r2SCAN+rVV10 gives KS2Sb [C2/c, no. 15] a mean atomic volume of 28.6 Å3/atom. r2SCAN shifted to the HSE06 gap+SOC predicts that Ba4Bi2O [I4mm] has a long-wavelength index of refraction of 3.12, a high-frequency relative permittivity of 9.71, a real refractive index (589 nm) of 3.51, a long-wavelength birefringence of 0.170, a birefringence at 589 nm of 0.372 and a direct-transition absorption onset at α = 1 × 10⁴ cm⁻¹ of 0.70 eV. r2SCAN with HSE06 band edges predicts that Al vacancy in InAl3As4 [P-43m] has a charge-state transition level (2−/3−) referenced to the VBM of 1.28 eV and a charge-state transition level (2−/3−) under the CBM of 0.90 eV. HSE06 hybrid DFT gives Al2BeSe4 [Fd-3m, no. 227] (window: 330 500) a position of the strongest Raman peak between 330 and 500 cm⁻¹ (HSE06) of 418 1/cm, a HSE06 Raman efficiency of the most intense line between 330 and 500 cm⁻¹ of 81.5 10⁻⁹ per cm and steradian, a total Raman scattering efficiency in the 330–500 cm⁻¹ range (HSE06, LO modes excluded) of 81.5 10⁻⁹ per cm and steradian, a Raman area ratio A_peak/A_total (strongest peak within 330–500 cm⁻¹ over full spectrum, HSE06) of 23 % and a highest zone-centre vibrational wavenumber from HSE06, excluding the LO shift of 466 1/cm. r2SCAN+U gives Fe2O7SrTb2 [P4_2/mnm, no. 136] a per-atom electron population of the occupied Tb(5d) states of 1.2, a Tb 5d-band center vs. VBM (occupied states) of -2.82 eV, a per-atom electron population of the occupied Fe(3d) states of 5.7, a Fe 3d-band center vs. VBM (occupied states) of -5.33 eV, a per-atom electron population of the occupied O(2p) states of 5.1 and an O 2p-band center vs. VBM (occupied states) of -2.37 eV. r2SCAN meta-GGA gives ErPd2Si [Pnma, no. 62] an EFG tensor eigenvalue Vzz for Pd of -6.15 ×10²¹ V/m², an electric field gradient asymmetry η at the palladium nucleus of 0.63, an abs(CQ) for Pd of 98.2 MHz, a highest nuclear quadrupole resonance frequency of palladium of 27.6 MHz, an EFG tensor eigenvalue Vzz for Si of 1.90 ×10²¹ V/m² and an electric field gradient asymmetry η at the silicon nucleus of 0.66. r2SCAN+rVV10 gives InGeS3 [C2/m] a band gap pressure coefficient of 10.7 meV/GPa, a calculated hydrostatic deformation potential of the gap (dE_g/dlnV) of -0.31 eV, a calculated V(∂Eg^dir/∂V) of 0.24 eV and a K of 29.0 GPa. r2SCAN meta-GGA predicts that Ag2Ca8Rh [C2/m, no. 12] has an EFG tensor eigenvalue Vzz for Rh of -4.04 ×10²¹ V/m², an electric field gradient asymmetry η at the rhodium nucleus of 0.31, an EFG tensor eigenvalue Vzz for Ag of 2.63 ×10²¹ V/m² and an electric field gradient asymmetry η at the silver nucleus of 0.92. r2SCAN meta-GGA gives ordered BeSe0.5S0.5 [I-42d, no. 122] an average electron effective mass of 0.37 m_0. r2SCAN+rVV10 gives Li7BiS2 [Pnma] a bulk modulus B0 of 36 GPa. r2SCAN meta-GGA gives MgNa2O8P2Sr [C2/c, no. 15] a calculated band gap Eg of 6.07 eV. HSE06+SOC gives InSb/In0.75Al0.25Sb on InP0.1875Sb0.8125(110) a conduction-band offset (In0.75Al0.25Sb minus InSb) of 0.223 eV and a calculated bandgap of In0.75Al0.25Sb of 0.553 eV.